## rhombohedral Fe3Co2Ni2 (11-20) (space group R3m), 3.7 Å thick
r2SCAN meta-GGA results
vacuum work function: 4.00 eV

## Mn3Pt (space group P63/mmc), (10-12) surface
r2SCAN meta-GGA results
vacuum work function: 3.93 eV

## rock-salt YSe (space group Fm-3m), (001) surface, 5.7 Å film
r2SCAN meta-GGA results
remark: doubtful
vacuum work function: 2.94 eV

## orthorhombic Hf3C2O (001) (space group Immm)
r2SCAN meta-GGA results
vacuum work function: 2.00 eV

## monoclinic RhSi3P3 (100) (space group P21), terminated by Si2P over P
r2SCAN meta-GGA results
vacuum work function: 5.15 eV

## tetragonal Cr2B (103) (space group I4/mcm), NSP calculation
r2SCAN meta-GGA results
vacuum work function: 4.52 eV
expt.: Cr2B (phase not stated): work function = 2.58 eV (298 K)

## Ba2MgGa3Al4 (space group P-4m2), (112) surface, ending in GaAl over Ba2MgGaAl2
r2SCAN meta-GGA results
vacuum work function: 3.48 eV

## HfFeSi2 (space group Immm), (011) surface, ending in Hf over Si
r2SCAN meta-GGA results
vacuum work function: 3.98 eV

## tetragonal YFeRh4Ga2 (100) (space group P4/mmm), terminated by FeRh2Ga over YRh2Ga
r2SCAN meta-GGA results
vacuum work function: 4.57 eV

## cubic VMn2Ga (110) (space group Fm-3m), 4.1 Å thick
r2SCAN meta-GGA results
remark: doubtful
vacuum work function: 4.33 eV

## tetragonal HfIr2In (100) (space group I4/mmm), 8.6 Å thick
DFT (PBEsol) results
vacuum work function: 4.36 eV

## tetragonal Ni6GaSi (112) (space group P4/mmm)
r2SCAN meta-GGA results
vacuum work function: 4.86 eV

## orthorhombic Pt2Ge3 (001) (space group Pnma), terminated by Ge over Ge and Ge
r2SCAN meta-GGA results
vacuum work function: 4.65 eV

## A15 Mo3Ga (space group Pm-3n), (110) surface, ending in Ga over Mo
r2SCAN meta-GGA results
vacuum work function: 4.57 eV

## tetragonal PdAgAu2 (111) (space group P4/mmm), terminated by PdAgAu2 over PdAgAu2
r2SCAN meta-GGA results
vacuum work function: 4.94 eV

## orthorhombic Ta3W2C5 (001) (space group Immm), 15.5 Å thick
r2SCAN meta-GGA results
vacuum work function: 4.51 eV